According to r2SCAN, monoclinic V6Cr2Al intermetallic (C2/m, no. 12) has a convex hull distance ΔE_hull of 98 meV/atom, an atomization energy per atom of 4.31 eV/atom, a density of states at the Fermi level of 0.85 per eV per atom, a bare electronic specific heat coefficient γ of 18.00 mJ/(mol K²) and a volumetric mass density of 6.04 g/cc.
According to r2SCAN+U+rVV10, Tl2Mn3Cl8 (C2/m) has a Cv (T = 50 K) of 133 J/(mol K), a Cv (T = 100 K) of 231 J/(mol K), a Cv (T = 200 K) of 294 J/(mol K), a Cv (T = 298 K) of 309 J/(mol K), a Cv (T = 600 K) of 321 J/(mol K) and a Cv (T = 1000 K) of 322 J/(mol K).
At the PBEsol+DMFT level, monoclinic molybdenum zirconium nitride (MoZr2N) (C2/m, no. 12) shows a Sommerfeld coefficient γ of 7.624 mJ/(mol K²).
According to PBEsol, cubic platinum silicide (Pt2Si) (Fm-3m, no. 225) has a softest optical mode frequency at q = 0 (negative if unstable) of 163.3 1/cm, a mean coefficient of linear thermal expansion at room temperature of 7.876 10⁻⁶/K, a heat-capacity-weighted average of the mode Grüneisen parameters at room temperature of 2.204, an isobaric heat capacity at room temperature of 70.44 J/(mol K) and an entropy at 298.15 K of 97.86 J/(mol K).
At the r2SCAN level, rhombohedral Fe3Co2 intermetallic (R-3m, no. 166) shows a convex hull distance ΔE_hull of 33 meV/atom, an atomization energy per atom of 4.85 eV/atom, a density of states at the Fermi level of 0.42 per eV per atom, a bare electronic specific heat coefficient γ of 4.95 mJ/(mol K²) and a volumetric mass density of 8.27 g/cc.
At the r2SCAN level, orthorhombic Na3B3O5(OH)2 (Pnma, no. 62) shows a Cv (T = 50 K) of 30 J/(mol K), a Cv (T = 100 K) of 92 J/(mol K), a Cv (T = 200 K) of 166 J/(mol K), a Cv (T = 298 K) of 214 J/(mol K), a Cv (T = 600 K) of 296 J/(mol K) and a Cv (T = 1000 K) of 333 J/(mol K).
At the r2SCAN level, orthorhombic Ni3Pt13 intermetallic (Amm2, no. 38) shows a convex hull distance ΔE_hull of 23 meV/atom, an atomization energy per atom of 5.54 eV/atom, a density of states at the Fermi level of 1.11 per eV per atom, a bare electronic specific heat coefficient γ of 41.8 mJ/(mol K²), a volumetric mass density of 19.24 g/cc and a SOC-corrected formation energy of -0.048 eV/atom.
According to PBEsol+DMFT, Hf9Ta2NbO3 (P-3m1) (-1.5% uniaxial strain along [0001]) has a Sommerfeld coefficient γ of 20.70 mJ/(mol K²).
According to r2SCAN, CuAu-ordered Ga2AsP has a S_vib(50 K) of 10.8 J/(mol K), a S_vib(100 K) of 35.2 J/(mol K), a S_vib(200 K) of 81.2 J/(mol K), a S_vib(298 K) of 115.2 J/(mol K), a S_vib(600 K) of 181.2 J/(mol K) and a S_vib(1000 K) of 231.2 J/(mol K).
According to r2SCAN, Ti2V3Co (R-3m) has a convex hull distance ΔE_hull of 19 meV/atom, an atomization energy per atom of 4.81 eV/atom, a density of states at the Fermi level of 0.49 per eV per atom, a bare electronic specific heat coefficient γ of 6.96 mJ/(mol K²) and a volumetric mass density of 6.07 g/cc.
At the PBEsol+DMFT level, the (110) surface of Rh4Co5 (I4/mmm) (10.8 Å film) shows a Sommerfeld coefficient γ of 112.50 mJ/(mol K²).
According to r2SCAN, Sr3TaO6 (C2/m) has a convex hull distance ΔE_hull of 104 meV/atom, an atomization energy per atom of 6.01 eV/atom, a density of states at the Fermi level of 0.41 per eV per atom, a bare electronic specific heat coefficient γ of 9.6 mJ/(mol K²), a volumetric mass density of 5.79 g/cc and a SOC-corrected formation energy of -2.968 eV/atom.
According to r2SCAN, cubic CrCu7 intermetallic (Fm-3m, no. 225) has a convex hull distance ΔE_hull of 88 meV/atom, an atomization energy per atom of 3.76 eV/atom, a density of states at the Fermi level of 0.33 per eV per atom, a bare electronic specific heat coefficient γ of 6.32 mJ/(mol K²) and a volumetric mass density of 8.63 g/cc.
According to r2SCAN, rhombohedral Y4Ru2Zn intermetallic (R-3m, no. 166) has a convex hull distance ΔE_hull of 55 meV/atom, an atomization energy per atom of 4.67 eV/atom, a density of states at the Fermi level of 0.63 per eV per atom, a bare electronic specific heat coefficient γ of 10.43 mJ/(mol K²) and a volumetric mass density of 6.49 g/cc.
At the r2SCAN level, orthorhombic CrRh2Pt3 intermetallic (Fddd, no. 70) shows a convex hull distance ΔE_hull of 34 meV/atom, an atomization energy per atom of 5.42 eV/atom, a density of states at the Fermi level of 1.15 per eV per atom, a bare electronic specific heat coefficient γ of 16.32 mJ/(mol K²), a volumetric mass density of 16.14 g/cc and a SOC-corrected formation energy of -0.188 eV/atom.
According to PBEsol+DMFT, Ti2CrMn2Fe (C2/m) has a Sommerfeld coefficient γ of 38.796 mJ/(mol K²).
At the r2SCAN level, BSi2P (I-42d) shows a softest optical mode frequency at q = 0 (negative if unstable) of 218.5 1/cm, a mean coefficient of linear thermal expansion at room temperature of 3.303 10⁻⁶/K, a heat-capacity-weighted average of the mode Grüneisen parameters at room temperature of 0.653, an isobaric heat capacity at room temperature of 70.04 J/(mol K) and an entropy at 298.15 K of 56.80 J/(mol K).
At the r2SCAN+rVV10 level, cubic Th3Bi4 intermetallic (I-43d, no. 220) shows a Cv (T = 50 K) of 107.1 J/(mol K), a Cv (T = 100 K) of 152.6 J/(mol K), a Cv (T = 200 K) of 168.7 J/(mol K), a Cv (T = 298 K) of 172.2 J/(mol K), a Cv (T = 600 K) of 173.6 J/(mol K) and a Cv (T = 1000 K) of 174.3 J/(mol K).
According to r2SCAN, monoclinic strontium uranium hafnium nitride (Sr2UHfN4) (P2/m, no. 10) has a convex hull distance ΔE_hull of 24 meV/atom, an atomization energy per atom of 5.83 eV/atom, a density of states at the Fermi level of 0.36 per eV per atom, a bare electronic specific heat coefficient γ of 6.80 mJ/(mol K²), a volumetric mass density of 8.79 g/cc and a SOC-corrected formation energy of -1.521 eV/atom.
According to r2SCAN, tetragonal HoB2C2 (P4/mbm, no. 127) has a convex hull distance ΔE_hull of 0.0 meV/atom, a density of states at the Fermi level of 0.17 per eV per atom, a bare electronic specific heat coefficient γ of 2.00 mJ/(mol K²) and a volumetric mass density of 6.99 g/cc.
At the r2SCAN level, orthorhombic BaMgPt intermetallic (Pnma, no. 62) shows a convex hull distance ΔE_hull of 29 meV/atom, an atomization energy per atom of 3.87 eV/atom, a density of states at the Fermi level of 0.33 per eV per atom, a bare electronic specific heat coefficient γ of 2.34 mJ/(mol K²), a volumetric mass density of 7.37 g/cc and a SOC-corrected formation energy of -0.687 eV/atom.
According to PBEsol+DMFT, rhombohedral titanium fluoride (TiF) (R-3m, no. 166) has a Sommerfeld coefficient γ of 1.626 mJ/(mol K²).
According to harmonic phonons (r2SCAN+U, with PBEsol+U's Born charges), tetragonal rubidium neptunium oxide (Rb2NpO4) (I4/mmm, no. 139) has an ω_upper/ω_lower of the lowest-lying phonon gap (r2SCAN+U, 1 if none) of 1.07, a zero-point vibrational energy (ZPVE) calculated with r2SCAN+U of 45.9 meV/atom, a phonon entropy at 298 K calculated with r²SCAN+U of 207.9 J/(mol K) and a harmonic lattice specific heat at T = 298 K at the r²SCAN+U level of 150.5 J/(mol K).
At the r2SCAN level, orthorhombic magnesium ruthenium hydride (Mg2RuH4) (Cmcm, no. 63) shows a Cv (T = 50 K) of 11.2 J/(mol K), a Cv (T = 100 K) of 38.5 J/(mol K), a Cv (T = 200 K) of 74.2 J/(mol K), a Cv (T = 298 K) of 97.3 J/(mol K), a Cv (T = 600 K) of 133.7 J/(mol K) and a Cv (T = 1000 K) of 154.7 J/(mol K).
At the PBEsol+DMFT level, orthorhombic Al4PtNi intermetallic (Cmmm, no. 65) shows a Sommerfeld coefficient γ of 5.880 mJ/(mol K²).
According to PBEsol+DMFT, tetragonal LaRu12 intermetallic (I4/mmm, no. 139) has a Sommerfeld coefficient γ of 48.24 mJ/(mol K²).
According to r2SCAN+rVV10, La4GeTe3 (Cmmm) has a convex hull distance ΔE_hull of 3 meV/atom, an atomization energy per atom of 5.27 eV/atom, a density of states at the Fermi level of 0.42 per eV per atom, a bare electronic specific heat coefficient γ of 7.92 mJ/(mol K²), a volumetric mass density of 6.33 g/cc and a SOC-corrected formation energy of -1.704 eV/atom.
According to r2SCAN, orthorhombic ZrNi6Al6 intermetallic (Immm, no. 71) has a convex hull distance ΔE_hull of 68 meV/atom, an atomization energy per atom of 4.85 eV/atom, a density of states at the Fermi level of 0.48 per eV per atom, a bare electronic specific heat coefficient γ of 14.6 mJ/(mol K²) and a volumetric mass density of 5.97 g/cc.
According to PBEsol+DMFT, orthorhombic Ta6Cr2FeCo3 intermetallic (Immm, no. 71) has a Sommerfeld coefficient γ of 75.38 mJ/(mol K²).
According to r2SCAN, monoclinic FeNiPd intermetallic (C2/m, no. 12) has a convex hull distance ΔE_hull of 57 meV/atom, an atomization energy per atom of 4.56 eV/atom, a density of states at the Fermi level of 0.61 per eV per atom, a bare electronic specific heat coefficient γ of 4.29 mJ/(mol K²) and a volumetric mass density of 9.68 g/cc.
At the r2SCAN level, hexagonal calcium iridium phosphide (Ca5Ir19P12) (P-62m, no. 189) shows a convex hull distance ΔE_hull of 0.0 meV/atom, an atomization energy per atom of 5.98 eV/atom, a density of states at the Fermi level of 0.34 per eV per atom, a bare electronic specific heat coefficient γ of 29.2 mJ/(mol K²), a volumetric mass density of 12.88 g/cc and a SOC-corrected formation energy of -0.773 eV/atom.
According to PBEsol+DMFT, Fe2Cu4SeS3 (Cm) has a Sommerfeld coefficient γ of 19.68 mJ/(mol K²).